Calculated properties

## STi2 (P-3m1, #164)
r2SCAN results
lowest zone-center optical phonon frequency (negative if imaginary): 177.2 cm-1
direction-averaged CLTE at 300 K: 7.798 10⁻⁶/K
CTE perpendicular to c at 300 K: 5.613 10⁻⁶/K
α_c at 300 K: 12.17 10⁻⁶/K
mode-averaged Grüneisen parameter at T = 300 K: 1.355
heat capacity at 300 K under constant pressure: 67.11 J/(mol K)
measured: STi2 (η): linear thermal expansion coefficient 10.5 10⁻⁶/K (293 K)

## NbSbZr (I4/mmm, #139)
r2SCAN results
hull distance: 0.0 meV/atom
cohesive energy (E_coh): 5.52 eV per atom
density of states at the Fermi level: 0.58 per eV per atom
bare Sommerfeld coefficient: 4.08 mJ/(mol K²)
density ρ: 7.99 g/cm³
formation energy E_f calculated with spin–orbit coupling (SOC): -0.627 eV per atom